First-principles data

Crystal	Symmetry	Theory	Unit cell volume (hexagonal axes, 39 atoms) [Å³]	Volume per atom [Å³]
Sr3V2O8	R-3m	r²SCAN	548.3	14.06